Computed values

With optB88-vdW, we obtain for F$_6$KTlZn$_2$ (Fm$\bar{3}$m, no. 225) a formation energy from the elements of -2.6 eV/atom.

Calculations on CP2OSe2 (P212121) with HSE06+D3(BJ) (remark: doubtful: it includes the strain energy of another functional's geometry) yield a formation energy from the elements of 0.6 eV/atom.

Calculations on CrFeV$_4$ (C2/m, no. 12) with r2SCAN + SOC yield an orbital magnetic moment of chromium with spins along the b axis of -0.005 Bohr magnetons.

Calculations on BaCuN (C2/c, no. 15) with r2SCAN + SOC (remark: The undoped crystal's own electrons and holes change the coefficient by 10 μV/K or more up to 10²⁰ per cm³ at 300 K, up to 10²⁰ at 600 K and up to 10²¹ at 900 K, and the second set's often at heavier doping and lower temperature too. Those values, of which some even have their sign reversed, hang on the gap, and on giving electrons and holes the same relaxation time. r2SCAN can close a real gap. HSE06 gives these bands a gap of 0.55 eV) yield a 300 K undoped thermopower along the axis of third-highest σ of -42 uV/K, a 600 K undoped thermopower along the axis of third-highest σ of -64 uV/K and a 900 K undoped thermopower along the axis of third-highest σ of -85 uV/K.

Calculations on Ge$_2$Pt$_5$Y (Immm, no. 71) with r²SCAN yield an ε$_2$^inter(0.5 eV) of 38, an ε$_2$^inter(0.75 eV) of 33, an ε$_2$^inter(1 eV) of 37, an ε$_2$^inter(1.25 eV) of 33, an ε$_2$^inter(1.5 eV) of 25 and an ε$_2$^inter(2 eV) of 24.

Calculations on CuSn$_4$Y$_2$ (Amm2, no. 38) with r²SCAN yield an ε$_2$^inter(3 eV) of 17 and an ε$_2$^inter(5 eV) of 7.8.

With r2SCAN+U, we obtain for Cs$_2$F$_8$Np (I4/mmm, no. 139) an energy separation between the spin-up and spin-down valence band maxima of 0.87 eV and an absolute difference between majority- and minority-spin CBM energies of 0.84 eV.

With r2SCAN with HSE06 band edges, we obtain for Cd-site Li in CdHgO$_2$ (R$\bar{3}$m, no. 166) a (0/-) defect level above the top of the valence band of 0.23 eV and a (0/-) defect level below the bottom of the conduction band of 1.69 eV.

Calculations on Fe$_2$Ir$_3$Rh (Cmcm, no. 63) with r²SCAN yield a Rh-site V$_{zz}$ of 1.21 ×10²¹ V/m².

Calculations on K2NaLiSSe (Pmm2) (+1% biaxial strain in the (100) plane) with r²SCAN yield a static dielectric constant κ of 11.

With HSE06, we obtain for the neutral Pd vacancy in PdPtSi (Pnma, no. 62) (24-atom supercell, referenced to the pure elements) (remark: doubtful: it includes the strain energy of another functional's geometry) a formation energy of 1.9 eV.

With r2SCAN+U, we obtain for CsNiO$_2$ (P$\bar{1}$, no. 2) a formation energy from the elements of -1.2 eV/atom.

With PBEsol, we obtain for Ta-site Mo in tantalum phosphide (I4$_1$md, no. 109) (1 out of 18) a substitutional energy of 0.6 eV.

With Boltzmann equation in the hybrid HSE06, we obtain for β-sodium gallate a ratio of coherences' conductivity κ$_C$ to total lattice thermal conductivity at 300 K (Boltzmann equation, HSE06) of 3.98 %, an anisotropy factor κ$_{lat}$(max)/κ$_{lat}$(min) at T = 300 K from the BTE with the HSE06 hybrid functional of 1.23, a smallest eigenvalue of κ$_{lat}$ (HSE06, phonon BTE, T = 300 K) of 8.76 W m⁻¹ K⁻¹, a mode-averaged relative phonon linewidth ⟨Γ/ω⟩ (HSE06 + BTE, 300 K) of 1.76 % and a directionally averaged HSE06 κ$_L$ at 300 K of 9.95 W m⁻¹ K⁻¹.

Calculations on TiSnO4 (Cmmm) with r²SCAN yield an optical dielectric constant calculated with r2SCAN of 5.24.

With r2SCANh, we obtain for Hf$_7$N$_{16}$Sr$_8$W (C2/m, no. 12) a ρ of 8.76 g/cm³ and a ΔE vs. competing phases of 77 meV per atom.